Simulation summary

tetragonal thallium monoselenide by r2SCAN+rVV10 -> Tl 6s orbital occupancy per atom 1.5, band center ε_6s − E_VBM of occupied Tl states -5.57 eV, Tl 6p orbital occupancy per atom 1.2, Se 4p orbital occupancy per atom 4.4, band center ε_4p − E_VBM of occupied Se states -2.45 eV
NaTl3In2Cl6 (space group C2/m) by r2SCAN+rVV10 -> Cl 3p orbital occupancy per atom 5.5, band center ε_3p − E_VBM of occupied Cl states -2.87 eV
C4H7ONICl (space group P-1) by r2SCAN+rVV10 -> N 2p orbital occupancy per atom 3.4, band center ε_2p − E_VBM of occupied N states -5.33 eV, I 5p orbital occupancy per atom 4.6, band center ε_5p − E_VBM of occupied I states -1.30 eV, Cl 3p orbital occupancy per atom 5.4, band center ε_3p − E_VBM of occupied Cl states -2.09 eV
Sn2O(C4O4)·H2O (space group C2/m) by r2SCAN+rVV10 -> C 2p orbital occupancy per atom 2.2, band center ε_2p − E_VBM of occupied C states -6.91 eV, O 2p orbital occupancy per atom 4.8, band center ε_2p − E_VBM of occupied O states -5.14 eV
CaMnF6 (space group C2/m) by r2SCAN+U -> Mn 3d orbital occupancy per atom 4.5, band center ε_3d − E_VBM of occupied Mn states -3.24 eV, F 2p orbital occupancy per atom 5.6, band center ε_2p − E_VBM of occupied F states -1.66 eV
MoRh3Ga2 (space group P4/mmm) by r²SCAN -> Mo 4d orbital occupancy per atom 5.0, normalized first moment of the occupied Mo 4d projected density of states about EF -2.90 eV, Rh 4d orbital occupancy per atom 8.3, normalized first moment of the occupied Rh 4d projected density of states about EF -3.23 eV, Ga 4s orbital occupancy per atom 1.0, normalized first moment of the occupied Ga 4s projected density of states about EF -8.19 eV
Pr2W2O9 (space group P21/c) by r²SCAN -> Pr 5d orbital occupancy per atom 1.1, band center ε_5d − E_VBM of occupied Pr states -2.89 eV, W 5d orbital occupancy per atom 3.0, band center ε_5d − E_VBM of occupied W states -4.16 eV, O 2p orbital occupancy per atom 4.8, band center ε_2p − E_VBM of occupied O states -2.25 eV
LaNbGa (space group P4/nmm) by r²SCAN -> La 5d orbital occupancy per atom 2.1, normalized first moment of the occupied La 5d projected density of states about EF -1.47 eV, La 4f orbital occupancy per atom 0.1, normalized first moment of the occupied La 4f projected density of states about EF -0.96 eV, Nb 4d orbital occupancy per atom 4.2, normalized first moment of the occupied Nb 4d projected density of states about EF -1.36 eV